{"formula": "Ni₄PtGa₃", "sg": "Pmma, No. 51", "xc": "r2SCAN", "formation energy relative to the convex hull [meV per atom]": 88, "energy of cohesion [eV/atom]": 4.44, "total density of states (TDOS) at EF [per eV per atom]": 0.55, "unrenormalized Sommerfeld coefficient γ0 [mJ/(mol K²)]": 10.32, "mass per unit volume [g/cm^3]": 10.82, "formation energy with SOC [eV/atom]": -0.334}
{"formula": "SrAu₄In₅", "sg": "C2/m, No. 12", "xc": "r2SCAN", "formation energy relative to the convex hull [meV per atom]": 88, "energy of cohesion [eV/atom]": 3.15, "total density of states (TDOS) at EF [per eV per atom]": 0.29, "unrenormalized Sommerfeld coefficient γ0 [mJ/(mol K²)]": 6.8, "mass per unit volume [g/cm^3]": 9.59, "formation energy with SOC [eV/atom]": -0.407}
{"formula": "Sr5Pb4", "sg": "Pnma", "xc": "r2SCAN", "formation energy relative to the convex hull [meV per atom]": 29, "energy of cohesion [eV/atom]": 2.94, "total density of states (TDOS) at EF [per eV per atom]": 0.70, "unrenormalized Sommerfeld coefficient γ0 [mJ/(mol K²)]": 14.76, "mass per unit volume [g/cm^3]": 6.21, "formation energy with SOC [eV/atom]": -0.740}
{"formula": "NbFeNiAl", "sg": "F4̄3m, No. 216", "xc": "r2SCAN", "formation energy relative to the convex hull [meV per atom]": 39, "energy of cohesion [eV/atom]": 5.17, "total density of states (TDOS) at EF [per eV per atom]": 0.18, "unrenormalized Sommerfeld coefficient γ0 [mJ/(mol K²)]": 1.72, "mass per unit volume [g/cm^3]": 7.35}
{"formula": "ScZr₂N₃", "sg": "P3̄m1, No. 164", "xc": "PET-MAD, by thermodynamic integration", "melting point predicted by a universal machine-learning interatomic potential [K]": 3239, "ΔH_fus (uMLIP) [kJ/mol]": 367.2, "solid-to-liquid volume change predicted by a foundation-model potential [%]": 22.3}
{"formula": "Y₄PdPt₂", "sg": "R3̄m, No. 166", "xc": "r2SCAN", "formation energy relative to the convex hull [meV per atom]": 53, "energy of cohesion [eV/atom]": 5.59, "total density of states (TDOS) at EF [per eV per atom]": 0.74, "unrenormalized Sommerfeld coefficient γ0 [mJ/(mol K²)]": 12.25, "mass per unit volume [g/cm^3]": 8.53, "formation energy with SOC [eV/atom]": -1.022}
{"formula": "SrMg5Bi4", "sg": "P-3m1", "xc": "r2SCAN+rVV10", "vibrational entropy at 50 K [J/(mol K)]": 75, "vibrational entropy at 100 K [J/(mol K)]": 175, "vibrational entropy at 200 K [J/(mol K)]": 319, "vibrational entropy at 298 K [J/(mol K)]": 412, "vibrational entropy at 600 K [J/(mol K)]": 582, "vibrational entropy at 1000 K [J/(mol K)]": 709}
{"formula": "Sr₂AuF₆", "sg": "Cmce, No. 64", "xc": "r2SCAN", "vibrational entropy at 50 K [J/(mol K)]": 26.1, "vibrational entropy at 100 K [J/(mol K)]": 83.7, "vibrational entropy at 200 K [J/(mol K)]": 189.0, "vibrational entropy at 298 K [J/(mol K)]": 266.4, "vibrational entropy at 600 K [J/(mol K)]": 414.9, "vibrational entropy at 1000 K [J/(mol K)]": 527.4}
{"formula": "ZrVPb", "sg": "I4/mmm, No. 139", "case": "on the lattice of ZrVSb", "xc": "PBEsol+DMFT", "Sommerfeld coefficient γ [mJ/(mol K²)]": 7.227}
{"formula": "Ti₂VC₂", "sg": "C2/m, No. 12", "xc": "PBEsol+DMFT", "Sommerfeld coefficient γ [mJ/(mol K²)]": 9.370}
{"formula": "scandium digermanide (ScGe2)", "sg": "I4₁/amd, No. 141", "xc": "r2SCAN", "formation energy relative to the convex hull [meV per atom]": 24, "energy of cohesion [eV/atom]": 4.50, "total density of states (TDOS) at EF [per eV per atom]": 0.40, "unrenormalized Sommerfeld coefficient γ0 [mJ/(mol K²)]": 2.79, "mass per unit volume [g/cm^3]": 5.72}
{"formula": "La7Rh3", "sg": "P63mc", "xc": "r2SCAN", "heat capacity at 50 K and constant volume [J/(mol K)]": 170, "heat capacity at 100 K and constant volume [J/(mol K)]": 224, "heat capacity at 200 K and constant volume [J/(mol K)]": 243, "heat capacity at 298 K and constant volume [J/(mol K)]": 246, "heat capacity at 600 K and constant volume [J/(mol K)]": 249, "heat capacity at 1000 K and constant volume [J/(mol K)]": 249}
{"formula": "Co₄Rh", "sg": "I4/m, No. 87", "xc": "PBEsol+DMFT", "Sommerfeld coefficient γ [mJ/(mol K²)]": 65.70}
{"formula": "LaInAl", "sg": "P6̄m2, No. 187", "xc": "r2SCAN", "formation energy relative to the convex hull [meV per atom]": 18, "energy of cohesion [eV/atom]": 3.90, "total density of states (TDOS) at EF [per eV per atom]": 0.50, "unrenormalized Sommerfeld coefficient γ0 [mJ/(mol K²)]": 3.54, "mass per unit volume [g/cm^3]": 5.64}
{"formula": "HfTa2Fe3", "sg": "P4/mmm", "xc": "PBEsol+DMFT", "Sommerfeld coefficient γ [mJ/(mol K²)]": 38.850}
{"formula": "Ca3PdAu3", "sg": "C2/m", "xc": "r2SCAN", "formation energy relative to the convex hull [meV per atom]": 26, "energy of cohesion [eV/atom]": 3.73, "total density of states (TDOS) at EF [per eV per atom]": 0.32, "unrenormalized Sommerfeld coefficient γ0 [mJ/(mol K²)]": 5.32, "mass per unit volume [g/cm^3]": 8.21, "formation energy with SOC [eV/atom]": -0.786}
{"formula": "TiFeRhGa", "sg": "F4̄3m, No. 216", "xc": "r2SCAN", "formation energy relative to the convex hull [meV per atom]": 24, "energy of cohesion [eV/atom]": 5.00, "total density of states (TDOS) at EF [per eV per atom]": 0.05, "unrenormalized Sommerfeld coefficient γ0 [mJ/(mol K²)]": 0.48, "mass per unit volume [g/cm^3]": 8.74}
{"formula": "Mn₂Ni₄Zn₃", "sg": "P3̄m1, No. 164", "xc": "r2SCAN", "formation energy relative to the convex hull [meV per atom]": 31, "energy of cohesion [eV/atom]": 3.51, "total density of states (TDOS) at EF [per eV per atom]": 0.37, "unrenormalized Sommerfeld coefficient γ0 [mJ/(mol K²)]": 7.83, "mass per unit volume [g/cm^3]": 8.29}
{"formula": "Li₄Mg₂HgTl", "sg": "P4̄m2, No. 115", "xc": "r2SCAN", "formation energy relative to the convex hull [meV per atom]": 6, "energy of cohesion [eV/atom]": 1.81, "total density of states (TDOS) at EF [per eV per atom]": 0.29, "unrenormalized Sommerfeld coefficient γ0 [mJ/(mol K²)]": 5.52, "mass per unit volume [g/cm^3]": 5.28, "formation energy with SOC [eV/atom]": -0.304}
{"formula": "lead metatantalate (PbTa2O6)", "sg": "Pnma, No. 62", "case": "element: Pb", "xc": "r2SCAN, harmonic", "edge wavenumber ratio ν_high/ν_low for the first gap in the r2SCAN lattice vibration spectrum (1 in the absence of a gap)": 1.04, "r2SCAN ZPE [meV per atom]": 61.9, "phonon entropy at 298 K calculated with r2SCAN [J/(mol K)]": 210.6, "centroid of the Pb-projected phonon DOS calculated with r2SCAN [cm^-1]": 65, "⟨F⟩_Pb (r²SCAN) [N/m]": 76, "single-axis r.m.s. atomic displacement √⟨u²⟩ of Pb at T = 0 K (r2SCAN meta-GGA) [angstrom]": 0.0382}
{"formula": "glassy Se₅₇As₂₆In₁₇", "xc": "r2SCAN+rVV10", "remark": "a learned potential made the glass", "vibrational entropy at 300 K [k_B per atom]": 5.02, "zero-point energy (ZPE) [meV per atom]": 24.9}
{"formula": "Co₂TaTe₃", "sg": "P2₁/m, No. 11", "xc": "r2SCAN+rVV10", "formation energy relative to the convex hull [meV per atom]": 62, "energy of cohesion [eV/atom]": 4.55, "total density of states (TDOS) at EF [per eV per atom]": 0.25, "unrenormalized Sommerfeld coefficient γ0 [mJ/(mol K²)]": 3.54, "mass per unit volume [g/cm^3]": 8.24, "formation energy with SOC [eV/atom]": -0.238}
{"formula": "Ta₃Rh", "sg": "Pm3̄n, No. 223", "xc": "PBEsol+DMFT", "Sommerfeld coefficient γ [mJ/(mol K²)]": 4.428}
{"formula": "Nb₂V₃Si₄", "sg": "P2₁/c, No. 14", "xc": "r2SCAN", "formation energy relative to the convex hull [meV per atom]": 0.0, "energy of cohesion [eV/atom]": 5.71, "total density of states (TDOS) at EF [per eV per atom]": 0.69, "unrenormalized Sommerfeld coefficient γ0 [mJ/(mol K²)]": 14.58, "mass per unit volume [g/cm^3]": 5.97}
{"formula": "sodium triniobate (NaNb3O8)", "sg": "Pmmn, No. 59", "xc": "r2SCAN", "vibrational entropy at 50 K [J/(mol K)]": 16, "vibrational entropy at 100 K [J/(mol K)]": 61, "vibrational entropy at 200 K [J/(mol K)]": 161, "vibrational entropy at 298 K [J/(mol K)]": 244, "vibrational entropy at 600 K [J/(mol K)]": 421, "vibrational entropy at 1000 K [J/(mol K)]": 566}
{"formula": "In₂AlSb₃", "sg": "I4̄m2, No. 119", "xc": "r2SCAN+rVV10", "heat capacity at 50 K and constant volume [J/(mol K)]": 60.6, "heat capacity at 100 K and constant volume [J/(mol K)]": 104.4, "heat capacity at 200 K and constant volume [J/(mol K)]": 133.8, "heat capacity at 298 K and constant volume [J/(mol K)]": 142.2, "heat capacity at 600 K and constant volume [J/(mol K)]": 147.6, "heat capacity at 1000 K and constant volume [J/(mol K)]": 148.8}
{"formula": "BT2 (BaTi2O5)", "sg": "C2, No. 5", "xc": "r2SCAN, quasi-harmonic to first order, at constant pressure, with the electrons' part, if any", "heat capacity at constant pressure at 300 K (r2SCAN) [J/(mol K)]": 158.4}
{"formula": "Mg₇In", "sg": "Fm3̄m, No. 225", "xc": "PET-OMAD-S (machine-learned potential)", "lowest zone-centre optic mode frequency (negative when imaginary) [cm^-1]": 87.89, "average linear thermal expansion coefficient at 300 K [ppm/°C]": -13.62, "mean Gruneisen parameter ⟨γ⟩ (300 K)": -0.937, "Cp(300 K) [J/(mol K)]": 191.84, "S(298.15 K) [J/(mol K)]": 282.08}
{"formula": "Nb₃Mo", "sg": "Fm3̄m, No. 225", "xc": "r2SCAN with the coupling to phonons", "linear specific heat coefficient γel (r2SCAN, incl. any SOC correction) [mJ/(mol K²)]": 18.14, "experimental value": "Nb0.75Mo0.25 (alloy, bcc, Im-3m): Sommerfeld coefficient 4.52 mJ/(mol K²)"}
{"formula": "Y₆RhTe₂", "sg": "Pnma, No. 62", "xc": "r2SCAN+rVV10", "formation energy relative to the convex hull [meV per atom]": 4, "energy of cohesion [eV/atom]": 5.04, "total density of states (TDOS) at EF [per eV per atom]": 0.53, "unrenormalized Sommerfeld coefficient γ0 [mJ/(mol K²)]": 11.34, "mass per unit volume [g/cm^3]": 5.91, "formation energy with SOC [eV/atom]": -0.937}
{"formula": "NiPdAu2Sn8", "sg": "I4/mmm", "xc": "PBEsol+DMFT", "Sommerfeld coefficient γ [mJ/(mol K²)]": 12.49}
{"formula": "RhCo₃Ag₃Cu", "sg": "P4̄m2, No. 115", "case": "-2.25% biaxial strain in the (110) plane", "xc": "PBEsol+DMFT", "Sommerfeld coefficient γ [mJ/(mol K²)]": 181.12}